DFT results

- tetragonal ZrHfN2 in P4/mmm, #123: DFT-PBEsol volume of the conventional unit cell 46.39 Å³, number of formula units Z 1
- orthorhombic Hf4N3O in Cmmm, #65: DFT-HSE06 volume of the conventional unit cell 186.0 Å³, number of atoms in the cell 16
- orthorhombic AlCuNi in Imm2, #44: PET-OMat-S (machine-learned potential) volume of the conventional unit cell (6 atoms) 72.41 Å³
- monoclinic C3H9ClPb in P21/m, #11: rVV10 volume of the conventional unit cell 324.2 Å³, number of formula units Z 2
- defect chalcopyrite Al2CdTe4 in I-4, #82: DFT (LDA) volume of the conventional unit cell (Z = 2) 433.7 Å³
- hexagonal Laves phase Os2Y: DFT-r2SCAN volume of the conventional unit cell 214.4 Å³, number of atoms in the cell 12
- CSi3O8 in Fmm2: DFT-r2SCAN volume of the conventional unit cell 739.3 Å³, number of formula units Z 4
- orthorhombic GaNbTi2 in Cmcm, #63: DFT-r2SCAN volume of the conventional unit cell 262.1 Å³, number of formula units Z 4
- monoclinic In4Fe3 in C2/m, #12: DFT-r2SCAN volume of the conventional unit cell 272.3 Å³, number of atoms in the cell 14
- CsCaP in P4/nmm: DFT-PBEsol volume of the conventional unit cell 200.5 Å³, number of formula units Z 2
- rhombohedral CdZnCsBO3Cl2 in R3, #146: r²SCANh volume of the conventional unit cell (hexagonal axes, Z = 3) 674.1 Å³
- tetragonal Pt3La4O8 in I4/mmm, #139: DFT-HSE06 volume of the conventional unit cell (Z = 2) 445.2 Å³, volume per atom 14.84 Å³
- orthorhombic Ga4Sc2La in Immm, #71: DFT-PBEsol volume of the conventional unit cell (Z = 2) 295.2 Å³, volume per atom 21.08 Å³
- triclinic C6H11NSe5 in P1, #1: rVV10 volume of the conventional unit cell 292.7 Å³, number of atoms in the cell 23
- hexagonal dinickel germanide in P63/mmc, #194: r²SCAN+rVV10 volume of the conventional unit cell (Z = 2) 68.34 Å³
- monoclinic HgZnSe2 in Cm, #8: DFT-HSE06 volume of the conventional unit cell (16 atoms) 417.4 Å³